Simulation summary

| Formula | Symmetry | System | Method | Result |
|---|---|---|---|---|
| NiNbO4 | C2/m | - | r2SCAN+U | volume 12.2 Å³/atom |
| rhombohedral Zn2Cu7Mg3 | No. 166 | - | r2SCAN meta-GGA | field gradient Vzz (Zn) -5.72 ×10²¹ V/m²; field gradient's asymmetry (Zn) 0.00; quadrupole coupling size (Zn) 16.9 MHz; highest NQR line (Zn) 5.06 MHz |
| tetragonal In8N3As5 | No. 119 | Sb atom occupying an As lattice site (Sb_As) (site 2 of 2), substituted fraction x = 1/10 | r2SCAN+SOC | density of states within about 0.4 eV of the Fermi level 0.189 states/eV per atom |
| hexagonal Rh3Cr | No. 194 | - | r2SCAN meta-GGA | states at the Fermi level per eV per atom of its element (Cr 3d) 1.11; states at the Fermi level per eV per atom of its element (Rh 4d) 0.92 |
| tetragonal Cr3V2 | No. 139 | - | r2SCAN meta-GGA | interband ε2 (0.5 eV) 43; interband ε2 (0.75 eV) 31; interband ε2 (1 eV) 27; interband ε2 (1.25 eV) 13; interband ε2 (1.5 eV) 11; interband ε2 (2 eV) 26 |
| monoclinic molybdenum diarsenide (MoAs2) | No. 12 | (010)-oriented surface, d_slab = 8.2 Å | GGA-PBEsol | density of states within about 0.2 eV of the Fermi level 0.586 states/eV per atom |
| rhombohedral SnAu4MgSc2 | No. 166 | - | r2SCAN meta-GGA | volume 19.0 Å³/atom |
| monoclinic RuSc5 | No. 12 | - | r2SCAN meta-GGA | resistivity times mean free path along worst axis 36.1 ×10⁻¹⁶ Ω m² |